Simulation summary

We ran GGA-PBE on MgBa2P2 [Ibam] and found that its volume of the conventional unit cell (Z = 4) is 603.6 Å³ and its volume per atom is 30.18 Å³. When zinc-blende mercury telluride is calculated with r²SCAN, the volume of the conventional unit cell is 284.6 Å³, the number of atoms in the cell is 8 and the volume per atom is 35.57 Å³. When nickel(II) oxide (NiO) [Fm-3m] is calculated with DFT-LDA (remark: not the ground state; doubtful), the volume of the conventional unit cell is 66.37 Å³, the number of atoms in the cell is 8 and the volume per atom is 8.297 Å³. When trigonal cesium nitrate is calculated with GGA-PBEsol, the volume of the conventional unit cell is 778.9 Å³ and the number of formula units Z is 9. We ran SevenNet-0 (machine-learned potential) on Be4S3O [P-43m] and found that its volume of the conventional unit cell (Z = 1) is 97.24 Å³ and its volume per atom is 12.16 Å³. We ran GGA-PBEsol on V3Nb [Fm-3m] and found that its volume of the conventional unit cell (16 atoms) is 226.0 Å³. We ran r²SCAN on CdNa2GeO4 [I-42m] and found that its volume of the conventional unit cell (16 atoms) is 229.6 Å³ and its volume per atom is 14.35 Å³. When InPd6 [R-3] is calculated with GGA-PBEsol, the volume of the conventional unit cell (hexagonal axes) is 321.7 Å³ and the number of formula units Z is 3. We ran r²SCAN on HfAgAu3 [Amm2] and found that its volume of the conventional unit cell is 363.3 Å³, its number of formula units Z is 4 and its volume per atom is 18.16 Å³. When PtNiSi2 [P4mm] is calculated with PET-OMat-S (machine-learned potential), the volume of the conventional unit cell (4 atoms) is 53.19 Å³ and the volume per atom is 13.30 Å³. When SnTiSr2O6 [P4/mmm] is calculated with PBEsol+U, the volume of the conventional unit cell is 126.2 Å³ and the number of atoms in the cell is 10. When CaHfCu2 [P4/mmm] is calculated with r²SCAN+rVV10, the volume of the conventional unit cell is 75.74 Å³ and the number of atoms in the cell is 4. We ran SevenNet-0 (machine-learned potential) on WVMo2O8 [Pmmm] (remark: doubtful: it relaxed to a cell whose proportions differ from the given one's by over 8%) and found that its volume of the conventional unit cell (12 atoms) is 142.6 Å³. We ran DFT-LDA on CuAgB2S2Se2 [C2] and found that its volume of the conventional unit cell (16 atoms) is 252.9 Å³. When RbLi2PSeS3 [Cm] is calculated with PET-OMat-S (machine-learned potential), the volume of the conventional unit cell is 381.8 Å³ and the number of atoms in the cell is 16. We ran r²SCAN on Li2ZnGa [F-43m] and found that its volume of the conventional unit cell is 227.7 Å³ and its number of atoms in the cell is 16. When WMnLaKO6 [P21] is calculated with r²SCAN+U, the volume of the conventional unit cell is 261.2 Å³, the number of atoms in the cell is 20 and the volume per atom is 13.06 Å³. When V7ScO19 [R-3] is calculated with r²SCAN, the volume of the conventional unit cell (hexagonal axes, 162 atoms) is 3496 Å³. When SrZnCdF6 [P312] is calculated with SevenNet-0 (machine-learned potential), the volume of the conventional unit cell (9 atoms) is 144.1 Å³ and the volume per atom is 16.01 Å³. We ran GGA-PBEsol on Hg2SeTe [Pmmn] and found that its volume of the conventional unit cell is 199.6 Å³ and its number of formula units Z is 2. We ran r²SCAN+U on NaCa6O8 [P4/nmm] and found that its volume of the conventional unit cell is 402.3 Å³, its number of formula units Z is 2 and its volume per atom is 13.41 Å³. When CuIrN4 [Cmmm] is calculated with SevenNet-l3i5 (machine-learned potential), the volume of the conventional unit cell (Z = 2) is 126.3 Å³ and the volume per atom is 10.53 Å³. When NbSnPb2O6 [P4/mmm] is calculated with r²SCAN, the volume of the conventional unit cell (Z = 1) is 136.3 Å³. When BiYO3 [C2/c] is calculated with r²SCAN, the volume of the conventional unit cell is 654.8 Å³, the number of atoms in the cell is 40 and the volume per atom is 16.37 Å³. When Pt4PdCr [Pmmm] is calculated with r²SCAN, the volume of the conventional unit cell (6 atoms) is 89.46 Å³ and the volume per atom is 14.91 Å³. When HfZrN2 [I41/amd] is calculated with r²SCAN, the volume of the conventional unit cell is 189.3 Å³ and the number of formula units Z is 4. When CsCl-type ruthenium aluminide is calculated with DFT-LDA, the volume of the conventional unit cell is 25.82 Å³, the number of atoms in the cell is 2 and the volume per atom is 12.91 Å³. We ran SevenNet-l3i5 (machine-learned potential) on L12 PtCo3 and found that its volume of the conventional unit cell (4 atoms) is 48.75 Å³. When TiZrBa2O6 [Fm-3m] is calculated with rigid-ion Morse (force field), the volume of the conventional unit cell is 548.4 Å³ and the number of formula units Z is 4. When Ga2Cu13 [P-1] is calculated with r²SCAN, the volume of the conventional unit cell is 177.6 Å³ and the number of atoms in the cell is 15. We ran GGA-PBE on K2BaS2 [P-3m1] and found that its volume of the conventional unit cell (5 atoms) is 166.7 Å³. We ran r²SCAN on InTbSr2S5 [Cmc21] and found that its volume of the conventional unit cell (Z = 4) is 883.4 Å³.